DFT results

r2SCAN with HSE06 band edges run on monoclinic Pb₅Zr₄TiO₁₅ (Cm, no. 8), Pb vacancy defect, site 2a at -0.0 0 0.8, in the growth that favours it most finished: defect formation energy ΔHD,q (q = +1, EF = EV) = 3.25 eV, defect formation energy ΔHD,q (q = -2, EF = EV) = 4.04 eV
r2SCAN+rVV10 run on monoclinic Na₂LaHoTe₄ (P2/m, no. 10) finished: conduction-band density-of-states effective mass = 0.85 m₀, conduction-band effective DOS at 300 K = 2e+19 per cm³, spacing of the two lowest CBs = 0.05 eV, hole effective mass mp* = 0.78 m₀, mdh* = 1.2 m₀, VB effective density of states at 300 K = 3.3e+19 per cm³
r2SCAN+rVV10 shifted to the HSE06 gap run on K2Cd3Br8 (C2/m) finished: refractive index extrapolated to infinite wavelength = 1.81, high-frequency relative permittivity = 3.29, real refractive index (589 nm) = 1.86, long-wavelength birefringence = 0.016, birefringence at 589 nm = 0.019, Vd = 27
PET-MAD-S 1.6 (machine-learned potential) run on Ag7In (Fm-3m) finished: VRH shear modulus G = 25.31 GPa, Hill Young's modulus EH = 68.51 GPa, C11 = 95.17 GPa, C12 = 69.04 GPa, C44 = 39.34 GPa, Poisson's ratio νH in the Hill approximation = 0.353
r2SCAN+rVV10 run on monoclinic Rb₂CdU₂Se₆ (C2/m, no. 12) finished: theoretical band gap with SOC = 0.10 eV
HSEsol run on trigonal BaMgCu₂P₂ (P-3m1, no. 164), +3% biaxial strain in the (10-10) plane finished: theoretical Eg = 0.0 eV
r2SCAN meta-GGA run on tetragonal Ag₂AlBS₄ (I-4, no. 82) (remark: signs depend on the cell's orientation) finished: purely electronic Pockels coefficient r41 = -0.78 pm/V, purely electronic Pockels coefficient r63 = -0.72 pm/V, purely electronic Pockels coefficient r51 = 0.28 pm/V, purely electronic Pockels coefficient r13 = 0.26 pm/V
r2SCAN+rVV10 run on monoclinic Rb₃NdDy₂S₆ (C2/m, no. 12) (remark: 4f levels left out) finished: theoretical Eg = 2.6 eV
r2SCAN+rVV10 run on rhombohedral Cd₂Zn₃S₃Te₂ (R3m, no. 160) finished: average volume per atom = 25 A^3/atom
HSE06+SOC run on wolframite-type GaTaO₄ (P2/c, no. 13), p-type carriers finished: 600 K Seebeck coefficient when doped to 1e+18 carriers per cubic centimeter = 838 μV/K, 600 K Seebeck coefficient when doped to 1e+19 carriers per cubic centimeter = 640 μV/K, 600 K Seebeck coefficient when doped to 1e+20 carriers per cubic centimeter = 442 μV/K, 600 K Seebeck coefficient when doped to 1e+21 carriers per cubic centimeter = 249 μV/K
r2SCAN with HSE06 band edges run on orthorhombic BeSiN2 (Pna21), Al on Be's site, in the growth that favours it most (remark: further charges may be stable) finished: defect formation energy ΔHD,q (q = +1, EF = EV) = -2.88 eV, defect formation energy ΔHD,q (q = 0, EF = EV) = 2.81 eV, defect formation energy ΔHD,q (q = -1, EF = EV) = 8.46 eV
r2SCAN meta-GGA run on monoclinic Lu₂ScAlO₆ (P2₁/c, no. 14) finished: calculated density = 7.90 g/cc, energy relative to competing phases = 38 meV/atom, crystal binding energy relative to isolated atoms = 7.03 eV atom⁻¹
r2SCAN meta-GGA run on orthorhombic CoPd₄Au (Pmmm, no. 47) finished: average imaginary part of the interband relative permittivity (800–2500 nm) = 47
r2SCAN+rVV10 run on Ca3SnSe4 (Pmmm) finished: calculated density = 4.38 g/cc, energy relative to competing phases = 30 meV/atom, crystal binding energy relative to isolated atoms = 4.46 eV atom⁻¹
LC-ωPBE run on triclinic CuAs₂O₆ (P-1, no. 2), on the lattice of CuV2O6 finished: net magnetization = 0.1 μB/atom
r2SCAN+SOC run on tetragonal Cs₂ZnF₅ (P4/mmm, no. 123) finished: density of states N(E) averaged over approximately EF ± 0.4 eV = 0.512 states/eV per atom
r2SCAN meta-GGA run on CrB-type LaGa finished: E_f = -0.7 eV atom⁻¹
r2SCAN with HSE06 band edges run on orthorhombic BaSr₃O₄ (Cmmm, no. 65), Cl substitutional on O, site 4i at 0 0.26 0, in the growth that favours it most (remark: further charges may be stable) finished: defect formation energy ΔHD,q (q = +1, EF = EV) = -1.99 eV, defect formation energy ΔHD,q (q = 0, EF = EV) = 2.17 eV
r2SCAN meta-GGA run on V4MoS8 (P63/mmc) finished: G = 64.8 GPa, tensile modulus = 152 GPa, transverse contraction ratio = 0.17, calculated density = 4.28 g/cc, incompressibility K = 77.9 GPa, elastic anisotropy (universal index) = 0.04
r2SCAN meta-GGA run on trigonal TaNb₂Mn₈Al (P3m1, no. 156) finished: G = 93.4 GPa, tensile modulus = 213 GPa, transverse contraction ratio = 0.14, calculated density = 8.16 g/cc, incompressibility K = 97.7 GPa, elastic anisotropy (universal index) = 0.07
r2SCAN meta-GGA run on ε-Ag3Sn (Pmmn) finished: phonon energy at which the cumulative resistivity at 77 K reaches 50% of its total = 8.7 meV
r2SCAN meta-GGA run on monoclinic Sc₅Ag (Cm, no. 8) finished: EFG Vzz (Ag) = -4.48 ×10²¹ V/m², silver electric field gradient (EFG) asymmetry parameter = 0.06
r2SCAN+rVV10 run on Ba3TaP4 (Pnma) finished: plasma frequency ωp = 1.45 eV, root-mean-square Fermi velocity = 4.45 ×10⁵ m/s, product of resistivity and mean free path = 110 ×10⁻¹⁶ Ω m², minimum unscreened plasma frequency = 0.20 eV, largest principal value of ωp = 2.49 eV, resistivity × MFP along the best axis = 37.8 ×10⁻¹⁶ Ω m²
HSE06+SOC run on β-berlinite (AlPO₄), n-type conduction finished: (PF/τ)_max (300 K) = 3.0 ×10¹⁰ W/(m K² s), (PF/τ)_max (900 K) = 17 ×10¹⁰ W/(m K² s)
r2SCAN meta-GGA run on LaPd4CuZn2 (R-3m) finished: zinc electric field gradient (EFG) asymmetry parameter = 0.00, Zn quadrupolar coupling constant CQ (absolute value) = 10.5 MHz, maximum zinc nuclear quadrupole resonance (NQR) frequency = 3.15 MHz
r2SCAN meta-GGA run on rhombohedral Li₂BaAl₂Ge₂ (R-3m, no. 166) finished: EFG Vzz (Ge) = -5.58 ×10²¹ V/m², germanium electric field gradient (EFG) asymmetry parameter = 0.00, Ge quadrupolar coupling constant CQ (absolute value) = 26.5 MHz, maximum germanium nuclear quadrupole resonance (NQR) frequency = 4.41 MHz
HSE06 hybrid DFT run on scheelite-type BaWO₄ (I4₁/a, no. 88), O vacancy defect (remark: further charges may be stable) finished: (0/2+) defect level above the top of the valence band = 3.47 eV, (0/2+) defect level below the bottom of the conduction band = 2.84 eV, (−/0) defect level above the top of the valence band = 5.86 eV, (−/0) defect level below the bottom of the conduction band = 0.45 eV
r2SCAN+rVV10 run on tetragonal Ba₂CaPt₄Sb₃ (P-4m2, no. 115) finished: Bader volume averaged over Ba sites = 25.7 Å^3, Bader volume averaged over Ca sites = 13.3 Å^3, Bader volume averaged over Pt sites = 26.8 Å^3, Bader volume averaged over Sb sites = 23.9 Å^3
r2SCAN with HSE06 band edges run on triclinic CaGe₂O₅, O vacancy defect, site 2i at 0.07 0.93 0.25, in the growth that favours it most (remark: further charges may be stable) finished: defect formation energy ΔHD,q (q = +2, EF = EV) = -3.97 eV, defect formation energy ΔHD,q (q = +1, EF = EV) = -1.00 eV, defect formation energy ΔHD,q (q = 0, EF = EV) = 1.80 eV, defect formation energy ΔHD,q (q = -1, EF = EV) = 5.98 eV, defect formation energy ΔHD,q (q = -2, EF = EV) = 10.22 eV
HSE06 hybrid DFT run on monoclinic MgBr₂·2H₂O (C2/m, no. 12) finished: theoretical Eg = 5.8 eV
r2SCAN meta-GGA run on trigonal GdMg₂MnH₈ (P-3m1, no. 164) finished: convex hull distance ΔE_hull = 8 meV/atom, crystal binding energy relative to isolated atoms = 2.84 eV atom⁻¹, calculated density = 4.33 g/cc
r2SCAN+U+rVV10 run on trigonal Cr₁₈Si₅O₃₃(CH₃)₅(BO₃) (P3, no. 143) finished: exfoliation energy = 6.2 meV/Å^2